Calculated properties

[PET-OMat-S (machine-learned potential)] ScAuO₂ (P6₃/mmc): mean lattice thermal conductivity at 300 K = 13.03 W/(m K), lattice thermal conductivity across the c axis at 300 K = 10.81 W/(m K), lattice thermal conductivity along the c axis at 300 K = 17.48 W/(m K), mean lattice thermal conductivity at 300 K with a single isotope of each element = 13.04 W/(m K)
[PET-OMat-S+D3(BJ) (machine-learned potential)] VFeSb (F-43m): mean lattice thermal conductivity at 300 K = 24.67 W/(m K), mean lattice thermal conductivity at 300 K with a single isotope of each element = 24.91 W/(m K) [experimental value: thermal conductivity = 13 W/(m K) (half-Heusler, 298 K)]